DFT results

Within r2SCAN+rVV10, Ag3SBr3Cl in C2 is found to have a unit cell volume (32 atoms) of 783.4 Å³.
Within BEEF-vdW, Ba3Bi2TeO9 in P-3c1 is found to have a unit cell volume of 515.4 Å³ and a number of formula units Z of 2.
actinium gallium nitride (AcGaN) in P4/nmm was studied in r2SCAN, where its unit cell volume (6 atoms) equals 120.8 Å³.
Within r2SCAN, Rb2TeBr2Cl2I2 in C2/m is found to have a unit cell volume of 675.3 Å³ and a number of formula units Z of 2.
Within r2SCAN, LiTbCu2P2 in P-3m1 is found to have a unit cell volume (6 atoms) of 90.00 Å³ and a volume per atom of 15.00 Å³.
Within r2SCAN+rVV10, GeBrF5 in C2/c is found to have a unit cell volume (Z = 4) of 448.3 Å³.
Cd2CoGe2O7 in P-421m was studied in PBE+U, where its unit cell volume equals 347.3 Å³, its number of formula units Z equals 2 and its volume per atom equals 14.47 Å³.
Within r2SCAN+rVV10, Cd2Pb2As3P in C2 is found to have a unit cell volume (16 atoms) of 460.3 Å³.
silver bismuth oxide (Ag2BiO3) in Pc was studied in r2SCANh, where its unit cell volume equals 362.6 Å³ and its number of formula units Z equals 4.
IrTe2 in P-3m1 was studied in LDA, where its unit cell volume (3 atoms) equals 69.27 Å³ and its volume per atom equals 23.09 Å³.
Within HSE06, V6SiO8 in P63mc is found to have a unit cell volume (Z = 2) of 299.1 Å³.
Mg3NbSbO8 in R3m was studied in SevenNet-l3i5 (machine-learned potential), where its unit cell volume (hexagonal axes) equals 484.0 Å³ and its number of atoms in the cell equals 39.
thallium barium telluride (Tl2BaTe2) in P-3m1 was studied in r2SCAN+rVV10, where its unit cell volume (Z = 1) equals 200.5 Å³.
Within SevenNet-l3i5 (machine-learned potential), PdNi in R-3m is found to have a unit cell volume (hexagonal axes, Z = 3) of 80.55 Å³.
Zr3S2Se4 in R3 was studied in rVV10, where its unit cell volume (hexagonal axes) equals 678.0 Å³ and its number of formula units Z equals 3.
magnesium mercury telluride (MgHgTe2) in R3m was studied in LDA, where its unit cell volume (hexagonal axes) equals 392.6 Å³ and its number of formula units Z equals 3.